Calculated properties

| formula | symmetry | case | measured | method | remark | result |
|---|---|---|---|---|---|---|
| ML Bi<sub>2</sub>Se<sub>3</sub>/Pd (111) | - | - | - | r²SCAN+rVV10 | the sheet didn't stay whole | unrelaxed interfacial cleavage energy 1.819 J m⁻²; interlayer distance 2.119 Å; contact work function 5.328 eV; vacuum-level shift ΔE<sub>vac</sub> upon sheet adsorption -0.293 eV |
| MgO<sub>3</sub>Pt | #161 | - | - | r2SCAN | - | ΔE<sub>hull</sub> 21 meV per atom; cohesive energy per atom 4.76 eV/atom; density 8.46 g/cc; formation energy E<sub>f</sub> calculated with spin–orbit coupling (SOC) -1.589 eV/atom |
| C<sub>8</sub>H<sub>6</sub>O<sub>5</sub>Zn | #15 | - | - | r²SCAN+rVV10 | - | ΔE<sub>hull</sub> 148 meV per atom; cohesive energy per atom 5.20 eV/atom; density 2.07 g/cc |
| Bi (0001)/TiSi<sub>2</sub> (001) (C49 structure) interface | - | - | - | r²SCAN+rVV10 | - | interfacial work of separation 0.77 J m⁻²; work of adhesion (limited to the metal's work of cohesion) 0.62 J m⁻²; θ<sub>c</sub> 0 deg; interfacial distance 2.36 Å |
| melt-quenched amorphous La<sub>44</sub>Ti<sub>26</sub>Ca<sub>24</sub>W<sub>6</sub> | - | - | - | r2SCAN | a learned potential made the glass; the alloy has partly unmixed; not converged | thermoelectric power at 300 K -0.1 μV K⁻¹ |
| BaO<sub>11</sub>P<sub>2</sub>Ta<sub>2</sub> | #166 | - | - | r2SCAN | - | ΔE<sub>hull</sub> 0.0 meV per atom; cohesive energy per atom 6.45 eV/atom; density 5.20 g/cc; formation energy E<sub>f</sub> calculated with spin–orbit coupling (SOC) -2.946 eV/atom |
| orthorhombic perovskite sodium magnesium hydride | - | Mg/Na site exchange, charge: 0 | - | r2SCAN | - | formation energy of a close antisite pair 1.08 eV |
| BaPbZn | #194 | - | - | r²SCAN + SOC | The undoped crystal's own electrons and holes change the coefficient by 10 μV/K or more up to 10²⁰ per cm³ at 300 K, up to 10²⁰ at 600 K and up to 10²¹ at 900 K, and the second set's often at heavier doping and lower temperature too. Those values, of which some even have their sign reversed, hang on the overlap, and on giving electrons and holes the same relaxation time. r2SCAN can close a real gap | a-axis electrical conductivity per relaxation time σ/τ of the undoped material at 300 K 34 ×10¹⁸ per Ω m s; a-axis electrical conductivity per relaxation time σ/τ of the undoped material at 600 K 36 ×10¹⁸ per Ω m s; a-axis electrical conductivity per relaxation time σ/τ of the undoped material at 900 K 41 ×10¹⁸ per Ω m s; intrinsic c-axis conductivity per unit relaxation time (σ<sub>c</sub>/τ) at T = 300 K 14 ×10¹⁸ per Ω m s; intrinsic c-axis conductivity per unit relaxation time (σ<sub>c</sub>/τ) at T = 600 K 15 ×10¹⁸ per Ω m s; intrinsic c-axis conductivity per unit relaxation time (σ<sub>c</sub>/τ) at T = 900 K 16 ×10¹⁸ per Ω m s |
| AcBrO<sub>4</sub>Ru | #12 | - | - | r2SCAN | - | magnitude of the Ru spin magnetic moment with spin-orbit coupling 0.76 μ_B; magnitude of the O spin magnetic moment with spin-orbit coupling 0.17 μ_B |
| ordered Sn<sub>2.5</sub>Ge<sub>0.5</sub>Sb<sub>2</sub> | #139 | - | - | r²SCAN+rVV10 | metallic, and in good metals electrons carry most of the heat | Pugh's ratio B/G 2.07; longitudinal sound velocity v<sub>L</sub> 3.81 km/s; shear wave velocity 2.07 km/s; Debye-averaged speed of sound 2.31 km/s; Θ<sub>D</sub> 228 K; κ<sub>min</sub> 0.49 W m-1 K-1 |
| RbAgS | Cmcm | - | - | r²SCAN+rVV10 | - | enthalpy of formation -0.8 eV/atom |
| AuMg<sub>4</sub>Rh | #12 | - | - | r2SCAN | - | Bader volume averaged over Mg sites 7.0 Å3; Bader volume averaged over Rh sites 40.3 Å3; Bader volume averaged over Au sites 38.3 Å3 |
| NiSr | #194 | - | - | revTPSS | doubtful: it includes the strain energy of another functional's geometry | enthalpy of formation 0.2 eV/atom |
| Cl<sub>6</sub>CrKY | #15 | - | - | r²SCAN + SOC | - | magnetocrystalline anisotropy constant 0.22 MJ/m³; magnetic anisotropy energy (MAE) 0.36 meV per magnetic atom; spin contribution to the magnetization 0.18 T |
| glassy Si<sub>25</sub>Te<sub>75</sub> | - | - | - | r²SCAN+rVV10 | a learned potential made the glass | harmonic phonon specific heat at 100 K 0.171 J/(g K); harmonic phonon specific heat at 150 K 0.198 J/(g K); harmonic phonon specific heat at 200 K 0.213 J/(g K); harmonic phonon specific heat at 250 K 0.222 J/(g K); harmonic phonon specific heat at 300 K 0.228 J/(g K); harmonic phonon specific heat at 400 K 0.234 J/(g K) |
| HfMg<sub>3</sub>N<sub>6</sub>Ti<sub>2</sub> | #12 | - | - | r²SCAN + SOC | The undoped crystal's own electrons and holes change the coefficient by 10 μV/K or more up to 10¹⁹ per cm³ at 900 K, and the second set's often at heavier doping and lower temperature too. Those values hang on the gap, and on giving electrons and holes the same relaxation time. r2SCAN usually makes a gap too narrow. HSE06 gives these bands a gap of 1.49 eV | intrinsic conductivity per unit relaxation time (σ/τ) along the best-conducting principal axis at T = 600 K 0.0026 ×10¹⁸ per Ω m s; intrinsic conductivity per unit relaxation time (σ/τ) along the best-conducting principal axis at T = 900 K 0.078 ×10¹⁸ per Ω m s; undoped σ/τ along the second-best conducting axis at 600 K 0.0025 ×10¹⁸ per Ω m s; undoped σ/τ along the second-best conducting axis at 900 K 0.077 ×10¹⁸ per Ω m s; lowest principal conductivity over scattering time at 600 K without doping 0.0014 ×10¹⁸ per Ω m s; lowest principal conductivity over scattering time at 900 K without doping 0.049 ×10¹⁸ per Ω m s |
| B<sub>2</sub>Co<sub>2</sub>La | #139 | - | - | r2SCAN | - | dω/dP of the highest-frequency phonon 4.2 cm-1/GPa; Gruneisen parameter of the highest phonon mode 0.97; minimum mode Grüneisen parameter γ<sub>min</sub> (ω ≥ 50 cm-1) 0.63; bulk modulus B 141 GPa |
| C<sub>8</sub>H<sub>14</sub>CdCl<sub>2</sub>N<sub>6</sub>O<sub>2</sub> | #2 | - | - | r²SCAN+rVV10 | - | enthalpy of formation -0.4 eV/atom |
| CrF<sub>4</sub>Na | #14 | - | - | r²SCAN+U | - | conduction-band effective mass 2.40 m_0 |
| film of Fdd2 Au<sub>2</sub>O<sub>3</sub> (010) on R-3 CaSnF<sub>6</sub> (01-12) | - | - | - | r²SCAN+rVV10 with HSE06 band edges | - | valence-band offset (Au<sub>2</sub>O<sub>3</sub> minus CaSnF<sub>6</sub>) 3.47 eV; conduction-band offset (Au<sub>2</sub>O<sub>3</sub> minus CaSnF<sub>6</sub>) -2.00 eV |
| Pnma YF<sub>3</sub> (010) deposited on Pm-3m SrZrO<sub>3</sub> (100) | - | - | - | r²SCAN+rVV10 | - | d<sub>min</sub> (film–substrate) 2.09 Å; interface dipole potential 2.23 eV |
| Al<sub>5</sub>As<sub>4</sub>In<sub>2</sub>P<sub>3</sub> | #160 | pressure: 1 GPa | - | EV93 | - | hole effective mass (harmonic mean over directions) 0.317 m_0 |
| Mg<sub>4</sub>Ni<sub>3</sub>Pd | #166 | - | - | r2SCAN | metallic, and in good metals electrons carry most of the heat | Pugh's ratio B/G 2.05; longitudinal sound velocity v<sub>L</sub> 5.41 km/s; shear wave velocity 2.94 km/s; Debye-averaged speed of sound 3.28 km/s; Θ<sub>D</sub> 403 K; κ<sub>min</sub> 1.1 W m-1 K-1 |
| chalcopyrite silver gallium telluride | - | uniaxial strain ∥ [110]: +0.5% | unstrained AgGaTe2 (chalcopyrite, I-42d): band gap 1.32 eV (298 K, direct) | r2SCAN | - | computed E<sub>g</sub> (direct) 0.711 eV |